Calculated properties

## Sc₄CoPt₃ [#139]
r²SCAN results
magnitude of the Co quadrupole coupling constant: 6.27 MHz
max. NQR freq. (Co): 1.34 MHz

## Zr2Pd2GaSb [I-42d]
r²SCAN results
magnitude of the Ga quadrupole coupling constant: 4.01 MHz
max. NQR freq. (Ga): 2.01 MHz
electric field gradient Vzz at Sb: 2.05 ×10²¹ V/m²
EFG asymmetry parameter η at the Sb site: 0.00
magnitude of the Sb quadrupole coupling constant: 27.0 MHz
max. NQR freq. (Sb): 8.09 MHz

## BaPd₃AsP [#63]
r²SCAN results
magnitude of the As quadrupole coupling constant: 132 MHz
max. NQR freq. (As): 69.2 MHz
electric field gradient Vzz at P: -4.23 ×10²¹ V/m²
EFG asymmetry parameter η at the P site: 0.70

## C₁₄H₁₁ClN₂OS [#2]
r2SCAN+rVV10 results
magnitude of the S quadrupole coupling constant: 34.4 MHz
max. NQR freq. (S): 18.9 MHz
electric field gradient Vzz at Cl: 35.3 ×10²¹ V/m²
EFG asymmetry parameter η at the Cl site: 0.10
magnitude of the Cl quadrupole coupling constant: 69.8 MHz
max. NQR freq. (Cl): 35.0 MHz